Crystal, Symmetry, Method, Remark, Magnetic moment [μB/formula unit]
half-Heusler VCoSb, -, r²SCAN, -, 1.00
Ba2N, R-3m, rev-vdW-DF2, -, 0.00
LiTl2NpSe4, P2/m, r2SCAN+rVV10, -, 0.00
Zr2MnFeIr2Al2, P-4m2, LDA, another spin order may be lower, 0.77
Au2BeSn, P4/mmm, r²SCAN, -, 0.00
Rb2Li2SnO4, P21/c, r²SCAN, -, 0.00
potassium metaarsenate, P2_12_12_1, r²SCAN, -, 0.00
scandium phosphate, Cmcm, r2SCAN+D4, -, 0.00
Mn6CdO8, Fm-3m, r²SCAN, -, 26.00
Ca2GeSiO6, P2_1/c, r²SCAN, -, 0.00
RbBaNbO4, P4/nmm, r²SCAN, -, 0.00
Li4GdLuIn2, P4/mmm, r²SCAN, -, 0.00
HI, P-4, r2SCAN+D4, -, 0.00
potassium oxide, Pnma, r2SCAN+rVV10, -, 0.00
InZrSbO6, P4_2nm, r2SCAN+rVV10, -, 0.00
Sc3MoN4, P2/c, r²SCAN, -, 0.00
Na3SnIrO5, C2/m, r²SCAN, -, 0.00
Zr3TiGe2O12, C2, r²SCAN, -, 0.00
MgMnSi, P4/nmm, LDA, other calculations of this phase find no net moment, 1.98
SnTc2O8, P-3, vdW-DF3-opt2, -, 0.00
LiHgS, I4/mmm, vdW-DF-cx, -, 0.00
Cd2ZnO3, Cmc2_1, HSE06+D3, -, 0.00
AcTeF, P6_3/mmc, r²SCAN, -, 0.00
Na8SnO6, P6_3cm, r²SCAN, -, 0.00